formula, symmetry, theory, result
LaNi4Au8, I4/mmm, r2SCAN, unit-cell volume (26 atoms) 432.1 Å³
RbCsI2O6, Pm, vdW-DF3-opt2, unit cell volume 189.6 Å³; number of atoms in the cell 10; volume per atom 18.96 Å³
Ga2NP, Cm, LDA, volume of the conventional unit cell 363.1 Å³; number of formula units Z 6; volume per atom 15.13 Å³
Heusler Pd2HfAl, Fm-3m, PBE, volume of the unit cell 265.6 Å³; number of atoms in the cell 16
Zr4GaC2P, P-6m2, LDA, unit cell volume 124.7 Å³; number of formula units Z 1
SrCaNCl, R3m, r²SCAN+D4, "cell volume (hexagonal axes, Z = 3) 248.7 Å³"
Re2FeB, P6_3/mmc, r2SCAN, cell volume 97.12 Å³; number of formula units Z 2; volume per atom 12.14 Å³
NaCaPt2P2, P-3m1, r2SCAN, volume of the unit cell (6 atoms) 120.1 Å³
Co9Ge4H2, Fmm2, r2SCAN, cell volume V (60 atoms) 646.2 Å³; volume per atom 10.77 Å³
ThHfO4, P2/c, r2SCAN, unit-cell volume 162.8 Å³; number of atoms in the cell 12; volume per atom 13.57 Å³
LaZn11, I4_1/amd, revTPSS, unit cell volume 734.9 Å³; number of formula units Z 4
AgAl3As2Se2, P-4m2, r²SCAN+rVV10, cell volume 188.1 Å³; number of formula units Z 1
YPd6Zn, P4/mmm, r2SCAN, cell volume V 127.2 Å³; number of formula units Z 1
CaSb2SnO6, R3, MACE-MPA-0 (machine-learned potential), unit-cell volume (hexagonal axes) 506.1 Å³; number of atoms in the cell 30
LiAg3, I4/mmm, PET-OMAD-S (machine-learned potential), unit cell volume 127.9 Å³; number of atoms in the cell 8
Hf2Zr3Ti5Zn10, I4mm, r2SCAN, unit cell volume 666.5 Å³; number of atoms in the cell 40